Calculated properties

Within DFT-PBEsol, BaSi₆N₈O (Imm2, #44) is found to have a unit-cell volume (Z = 2) of 383.2 Å³.
NiFe₃ (Pm3̄m, #221) was studied in DFT (LDA) (remark: doubtful), where its unit cell volume equals 38.87 Å³ and its number of formula units Z equals 1.
ordered Ta₀.₅Nb₂.₅Co (I4/mmm, #139) was studied in MS-PBEl, where its cell volume (16 atoms) equals 254.9 Å³ and its volume per atom equals 15.93 Å³.
Ga₂Hg₃S₆ (R3, #146) was studied in r2SCAN+rVV10, where its volume of the unit cell (hexagonal axes) equals 790.0 Å³ and its number of atoms in the cell equals 33.
Within DFT-r2SCAN, TiCu₄Te₂S₂ (Fmm2, #42) is found to have a unit cell volume of 734.3 Å³ and a number of formula units Z of 4.
Within DFT-HSE06, Rb₅H₃Cl₂ (C2/m, #12) is found to have a unit cell volume of 627.1 Å³ and a number of atoms in the cell of 20.
Within DFT-r2SCAN, Re3B (R-3c) is found to have a volume of the conventional unit cell (hexagonal axes) of 307.7 Å³ and a number of atoms in the cell of 24.
Within DFT-r2SCAN, OsPb₂Na₂O₆ (C2/m, #12) is found to have a unit cell volume of 347.6 Å³ and a number of formula units Z of 2.
Ti2Cu2GeSiSb2 (P-4m2) was studied in DFT-r2SCAN, where its unit cell volume equals 135.3 Å³ and its number of atoms in the cell equals 8.
Within DFT-r2SCAN, Mg4In3Sn (P4/mmm) is found to have a unit cell volume of 182.3 Å³, a number of formula units Z of 1 and a volume per atom of 22.78 Å³.
Within DFT-HSE06, TiSn (Pnma) is found to have a volume of the unit cell (Z = 4) of 159.0 Å³.
PtSnS₃Se (Pm, #6) was studied in rVV10, where its unit cell volume (6 atoms) equals 132.9 Å³.
In2Ga2SeTe3 (Fmm2) was studied in DFT-PBE, where its conventional cell volume equals 970.1 Å³ and its number of atoms in the cell equals 32.
Within vdW-DF3-opt2, AgCuCl6 (R-3) is found to have a unit-cell volume (hexagonal axes, 24 atoms) of 513.8 Å³.
PtZrSc₂ (Cmcm, #63) was studied in DFT-r2SCAN, where its conventional cell volume equals 344.2 Å³ and its number of atoms in the cell equals 16.
Within DFT-r2SCAN, VPd2Cu (P4/mmm) is found to have a unit cell volume of 54.49 Å³ and a number of atoms in the cell of 4.
TaNb2Mo13 (P4/mmm) was studied in PET-MAD-S 1.6 (machine-learned potential), where its volume of the conventional unit cell equals 257.1 Å³ and its number of atoms in the cell equals 16.
Bi4GeTe7 (P-3m1) was studied in OFR2, where its cell volume (12 atoms) equals 395.3 Å³.
Hf₃Te (Pm3̄n, #223) was studied in PET-OMAD-S (machine-learned potential), where its cell volume V equals 166.7 Å³ and its number of formula units Z equals 2.
Within r2SCAN+rVV10, Mg₃O₅Se (P1̄, #2) is found to have a cell volume (Z = 4) of 459.0 Å³.
MnS₂ (R3̄m, #166) was studied in r2SCAN+rVV10, where its cell volume (hexagonal axes, Z = 3) equals 180.8 Å³ and its volume per atom equals 20.09 Å³.
Ru (Fm-3m) was studied in DFT (LDA), where its conventional cell volume equals 52.57 Å³ and its number of atoms in the cell equals 4.
Within DFT-PBEsol, ZnBiF₆ (R3̄, #148) is found to have a volume of the unit cell (hexagonal axes) of 407.0 Å³, a number of atoms in the cell of 24 and a volume per atom of 16.96 Å³.
Within revPBE, ScGeSbTe₄ (Cccm, #66) is found to have a volume of the conventional unit cell (28 atoms) of 905.3 Å³ and a volume per atom of 32.33 Å³.
Bi₂PtPdLa₂ (I4̄2d, #122) was studied in r2SCANh, where its unit cell volume (Z = 4) equals 661.2 Å³.
CuTiZr (I4mm, #107) was studied in PET-OMat-S (machine-learned potential), where its volume of the unit cell (6 atoms) equals 104.4 Å³.
Al3BiAsSb (P3m1) was studied in DFT-r2SCAN, where its conventional cell volume equals 168.1 Å³ and its number of atoms in the cell equals 6.
Cu₁₂ScEuAs₇ (P6̄, #174) was studied in PBE+U, where its cell volume (Z = 1) equals 334.1 Å³.
Within r2SCAN+U, Cr2O3F (Amm2) is found to have a unit cell volume of 119.8 Å³, a number of formula units Z of 2 and a volume per atom of 9.980 Å³.
Within r2SCAN+rVV10, TcO3F (P21/c) is found to have a unit cell volume (Z = 4) of 260.0 Å³ and a volume per atom of 13.00 Å³.
Within MACE-MPA-0 (machine-learned potential), TiHf₃P₄ (P2/c, #13) is found to have a volume of the conventional unit cell of 273.0 Å³ and a number of formula units Z of 2.
Tl₅Sb₄Bi (I4̄m2, #119) was studied in DFT (LDA), where its volume of the unit cell equals 737.4 Å³, its number of formula units Z equals 2 and its volume per atom equals 36.87 Å³.